When Mo3Ru4Co in Cmm2 is calculated with MACE-MPA-0 (machine-learned potential) (remark: without LO-TO splitting), the highest-frequency Γ mode without LO–TO splitting is 184 cm-1.
When monoclinic Y5Zn2 intermetallic in #15 is calculated with r2SCAN, the volume is 28.0 Å³/atom.